Simulation summary

crystal	symmetry	case	theory	remark	result
orthorhombic BaLa<sub>2</sub>In<sub>2</sub>S<sub>7</sub>	Pbam	mobile electrons	r2SCAN + SOC	-	maximum power factor per unit relaxation time (PF/τ) for Seebeck magnitudes ≥ 100 μV/K at 300 K 2.1 ×10¹⁰ W/(m K² s); maximum power factor per unit relaxation time (PF/τ) for Seebeck magnitudes ≥ 100 μV/K at 600 K 8.2 ×10¹⁰ W/(m K² s)
Mn2Rh2BiSb	P-4m2	-	HSE06	-	calculated band gap E<sub>g</sub> 0.0 eV
monoclinic MgIrO<sub>4</sub>	P2<sub>1</sub>/c	-	r2SCAN	-	volume 11 Å³/atom
WC-type TaN	-	600 K	r2SCAN	metallic, and in good metals electrons carry most of the heat; the lattice part leaves out scattering by electrons, so may be too high	κ<sub>L</sub> 300 W/(m K); isotopically pure κ<sub>ph</sub> 300 W/(m K); lattice thermal conductivity including grain-boundary scattering (100 nm grains) 75 W/(m K); thermal diffusivity of the lattice 85 mm²/s; isochoric heat capacity Cv 3.54 MJ/(m³ K); heat-capacity-weighted anharmonic linewidth (% of frequency) 0.17
tetragonal CaPtIn<sub>6</sub>	P4/mmm	-	r2SCAN	-	EFG tensor eigenvalue V<sub>zz</sub> for Ca 1.50 ×10²¹ V/m²; EFG asymmetry parameter η at the Ca site 0.00; abs(C<sub>Q</sub>) for Ca 1.48 MHz; highest-frequency Ca NQR line 0.317 MHz
monoclinic ordered Ba<sub>0.5</sub>Ca<sub>0.5</sub>CO<sub>3</sub>	C2/c	-	r2SCAN	-	minimum C–O interatomic distance 1.28 angstrom; minimum Ca–O interatomic distance 2.34 angstrom; minimum Ba–O interatomic distance 2.72 angstrom
triclinic C<sub>28</sub>H<sub>22</sub>N<sub>2</sub>Nd<sub>2</sub>O<sub>18</sub>	P-1	-	HSE06	4f levels left out	calculated minimum direct band gap 4.13 eV
85Al<sub>2</sub>O<sub>3</sub>–15Y<sub>2</sub>O<sub>3</sub> glass (mol%)	-	-	r2SCAN+rVV10	a learned potential made the glass	harmonic lattice specific heat C<sub>V</sub> at 500 K 0.872 J/g·K; harmonic lattice specific heat C<sub>V</sub> at 600 K 0.915 J/g·K
Ag on BAs(001)	-	-	r2SCAN with HSE06 band edges	this method failed a lab check: a barrier's change between two contacts on one III–V crystal; this method failed a lab check: a barrier's change between two nitrides or other such compounds on Si or Ge	n-type Schottky barrier 1.50 eV; p-type Schottky barrier 0.26 eV
Fm-3m Pt(111) on P4/nmm Ba2OTe(001), fit 2	-	-	r2SCAN+rVV10	-	minimum atom–atom distance between film and substrate 2.72 angstrom; interface dipole Δ 3.20 eV
Si<sub>39</sub>N<sub>36</sub>C<sub>25</sub> glass (3.017 g/cm3)	-	-	r2SCAN+rVV10	a learned potential made the glass; this method failed its lab check; its conductivities tend to be low	thermal conductivity (Allen-Feldman, 600 K) 1.81 W/(m K)
bixbyite In<sub>2</sub>O<sub>3</sub>	Ia-3	C atom occupying an O lattice site next to a F interstitial defect	HSE06	C_O–F_i(+3) can rearrange into a lower defect; C_O–F_i(+3) may not be converged; shallow levels aren't counted	maximum stable defect charge q 3 e
tetragonal Au<sub>3</sub>Sn	I4/mmm	-	optB86b-vdW	-	D(E) averaged from about 0.2 eV below to about 0.2 eV above E<sub>F</sub> 0.272 states/eV per atom; average Fermi velocity 9.291 10⁵ m/s
orthorhombic La<sub>2</sub>Ru<sub>2</sub>Al	Immm	-	r2SCAN	-	imaginary part of the interband dielectric function at 0.5 eV 35; imaginary part of the interband dielectric function at 0.75 eV 42; imaginary part of the interband dielectric function at 1 eV 31; imaginary part of the interband dielectric function at 1.25 eV 30; imaginary part of the interband dielectric function at 1.5 eV 23; imaginary part of the interband dielectric function at 2 eV 21
rhombohedral Sr<sub>2</sub>Ag<sub>12</sub>Ga<sub>5</sub>	R-3m	-	r2SCAN	-	bare conduction-electron plasma energy E<sub>p</sub> 4.07 eV; lowest unscreened intraband plasma energy over electric-field directions 3.91 eV; lowest plasmon frequency 9.21 eV; plasmonic quality factor −ε<sub>1</sub>/ε<sub>2</sub> at 633 nm 1.3; solar absorptance of an opaque sample 25 %; T<sub>lum</sub> (film thickness 10 nm) 31 %
NiSi<sub>2</sub>(111)/PbI<sub>2</sub> monolayer	-	-	r2SCAN+rVV10 with HSE06 band edges	this method failed a lab check: a barrier's change between two contacts, against spectra	p-type Schottky barrier 2.361 eV
orthorhombic CsHf<sub>2</sub>O<sub>3</sub>N	Imm2	-	r2SCAN	-	calculated band gap E<sub>g</sub> 3.3 eV
trigonal Co<sub>2</sub>Ga<sub>2</sub>Sn	P-3m1	(01-11)-oriented surface, top layer Ga, then Co	r2SCAN	-	Co magnetic moment (topmost sites, within atomic spheres) 1.39 μB
Ba2Zn3In5	P-4m2	-	r2SCAN	-	barium 5d density of states at the Fermi energy per eV per barium atom 0.57; zinc 3d density of states at the Fermi energy per eV per zinc atom 0.008; indium 5s density of states at the Fermi energy per eV per indium atom 0.048; indium 5p density of states at the Fermi energy per eV per indium atom 0.32
Mg2ZnAs2	P3m1	-	TASK	-	calculated difference between the minimum direct gap and the fundamental gap with the TASK functional 0.09 eV
RbBiNiCl6	P312	-	r2SCAN+U+rVV10	-	volume 30 Å³/atom
amorphous Hf2Si2O5N2	-	Si on O's site, mean over sites	HSE06	this method missed its lab check in oxides; a learned potential made the glass	vertical charge transition level above the VBM, charge +2 to +1 3.78 eV; energy separation from the vertical +2 → +1 level up to the conduction band edge 0.56 eV; vertical charge transition level above the VBM, charge +1 to +2 0.79 eV; energy separation from the vertical +1 → +2 level up to the conduction band edge 3.60 eV; vertical charge transition level above the VBM, charge +1 to 0 3.30 eV; energy separation from the vertical +1 → 0 level up to the conduction band edge 1.08 eV
tetragonal BaRhPdSb<sub>2</sub>	P4/nmm	-	r2SCAN	-	calculated band gap including spin-orbit coupling 0.00 eV
ErAgSn	P63mc	(10-12) surface	r2SCAN	-	hydrogen adsorption energy calculated with the r²SCAN functional -0.93 eV; chlorine adsorption energy calculated with the r²SCAN functional -2.96 eV; hydrogen adsorption energy minus chlorine adsorption energy with the r2SCAN meta-GGA functional 2.03 eV